- Ga5Ge2 [C2/m]: r²SCAN cell volume V (Z = 4) 688.2 Å³
- HfTiSi₄ [F222, no. 22]: PBE volume of the unit cell (24 atoms) 368.0 Å³
- AlCu [P3m1, no. 156]: MACE-MPA-0 (machine-learned potential) volume of the conventional unit cell 82.02 Å³, number of formula units Z 3
- SnAlInGeO₆ [R3, no. 146]: SevenNet-0 (machine-learned potential) unit cell volume (hexagonal axes) 359.3 Å³, number of formula units Z 3
- Ti₃Ru₃IrPt₂Sn₃ [Imm2, no. 44]: r²SCAN unit-cell volume (24 atoms) 378.8 Å³
- TaMnIrAl [F-43m, no. 216]: SevenNet-0 (machine-learned potential) unit cell volume 231.7 Å³, number of atoms in the cell 16
- Au₃AgSn₃ [R-3, no. 148]: PET-OMat-S (machine-learned potential) volume of the unit cell (hexagonal axes) 1032 Å³, number of atoms in the cell 42
- RbMg₄Bi₃ [P4/mmm, no. 123]: r²SCAN unit cell volume 262.8 Å³, number of atoms in the cell 8, volume per atom 32.85 Å³